Simulation summary

Calculations on SnMgSb₂ [P4̄m2] with r²SCAN yield a cell volume V of 138.7 Å³, a number of formula units Z of 1 and a volume per atom of 34.67 Å³.